Computed values

crystal  symmetry  functional  result
Cu3TaTe2S2  Cmm2  r2SCAN meta-GGA  cell volume (Z = 2) 376.5 Å³
Cd2 Cu4 Zn1  R-3, rhombohedral  r2SCAN meta-GGA  cell volume (hexagonal axes) 1807 Å³; number of formula units Z 18; volume per atom 14.34 Å³
Si1 Tc5  C2/m, monoclinic  r2SCAN meta-GGA  cell volume 164.8 Å³; number of formula units Z 2; volume per atom 13.73 Å³
B1 F5 Sn1  Cc, monoclinic  r²SCAN+rVV10  cell volume 391.4 Å³; number of atoms in the cell 28; volume per atom 13.98 Å³
C2 Nb4 S1 Se1 Te2  Cm, monoclinic  r²SCAN+D3(BJ)  cell volume 359.4 Å³; number of atoms in the cell 20; volume per atom 17.97 Å³
TaPt6Sn  P4/mmm  r2SCAN meta-GGA  cell volume (8 atoms) 128.2 Å³; volume per atom 16.03 Å³
Ti5Ta  P2/m  r2SCAN meta-GGA  cell volume (Z = 1) 104.8 Å³
InGaN2  R3m  GGA-PBEsol  cell volume (hexagonal axes) 160.9 Å³; number of formula units Z 3; volume per atom 13.40 Å³
Au5 Pd1 Sn6  P-3m1, trigonal  r2SCAN meta-GGA  cell volume (Z = 1) 268.8 Å³
O2 Sn1  P3121, trigonal  GGA-PBE  cell volume (Z = 3) 164.8 Å³
Al5 Cu2  I4/mmm, tetragonal  MACE-MPA-0 (machine-learned potential)  cell volume 208.6 Å³; number of atoms in the cell 14; volume per atom 14.90 Å³
W2Mo  P-3m1  EAM (force field)  cell volume (3 atoms) 47.65 Å³